Calculated properties

formula	space group	theory	unit cell volume (Z = 2) [Å³]
C10H6N4O5Zn	No. 2	r2SCAN+rVV10	477.4